Calculated properties

1. beta-Al2O5Ti: r2SCAN elastic compliance S11 at 0 K 4.14 1/TPa, elastic compliance S22 at 0 K 3.48 1/TPa, elastic compliance S33 at 0 K 4.53 1/TPa, elastic compliance S12 at 0 K -1.24 1/TPa, elastic compliance S13 at 0 K -1.93 1/TPa, elastic compliance S23 at 0 K -0.31 1/TPa
2. orthorhombic O3TiY: r2SCAN+U elastic compliance S11 at 0 K 5.73 1/TPa, elastic compliance S22 at 0 K 6.09 1/TPa, elastic compliance S33 at 0 K 4.87 1/TPa, elastic compliance S12 at 0 K -2.74 1/TPa, elastic compliance S13 at 0 K -2.06 1/TPa, elastic compliance S23 at 0 K -0.76 1/TPa
3. FeB-type MnB (space group Pnma): r2SCAN elastic compliance S11 at 0 K 3.21 1/TPa, elastic compliance S22 at 0 K 2.21 1/TPa, elastic compliance S33 at 0 K 2.17 1/TPa, elastic compliance S12 at 0 K -0.85 1/TPa, elastic compliance S13 at 0 K -0.61 1/TPa, elastic compliance S23 at 0 K -0.34 1/TPa